Computed values

lead sulphide [Cmcm, orthorhombic], vacant S site, growth conditions giving the lowest defect formation energy by r2SCAN+rVV10 with HSE06 band edges (remark: further charges may be stable) => formation energy at the VBM for charge state +2 -1.00 eV, formation energy at the VBM for charge state +1 -0.05 eV, formation energy at the VBM for charge state 0 0.95 eV
PbCu2O3 [Cmmm] by DFT (PBEsol) => θ_D^el 310.1 K
Zr3PTe3 [P2_1/m, monoclinic] by r2SCAN+rVV10 => K_0 62 GPa
Mg5MnPt6 [Immm] by r2SCAN meta-GGA => 11 component of the elastic stiffness tensor in Voigt notation 223 GPa, 12 component of the elastic stiffness tensor in Voigt notation 120 GPa, 13 component of the elastic stiffness tensor in Voigt notation 96.9 GPa, 22 component of the elastic stiffness tensor in Voigt notation 176 GPa, 23 component of the elastic stiffness tensor in Voigt notation 119 GPa, 33 component of the elastic stiffness tensor in Voigt notation 223 GPa
LiNbO3-type zinc metatitanate by HSE06 hybrid DFT => calculated energy band gap 4.57 eV [experimental value: ZnTiO3 (R-3): band gap = 3.1 eV]
LaZr4Zn5 [P4/mmm, tetragonal] by r2SCAN meta-GGA => real part of the dielectric function at 633 nm 4.7, imaginary part of the dielectric function at 633 nm 24
IGZO [P2/m, monoclinic], complex of an Al dopant on a Ga site and interstitial F, ordered alloy by r2SCAN meta-GGA (remark: Al_Ga–F_i(+1) can rearrange into a lower defect; Al_Ga–F_i can rearrange into a lower defect; F_i(+1) can rearrange into a lower defect; F_i can rearrange into a lower defect) => pairing energy for (Al(Ga)–F(i)) (q = +1) from Al(Ga) (q = 0) + F(i) (q = +1) (energy cost of separating the pair) 0.17 eV
Cu2ZnO3 [P-3m1, trigonal] by MACE-MPA-0 (machine-learned potential) => lowest ω_opt(Γ) (< 0 if imaginary) -155.7 cm⁻¹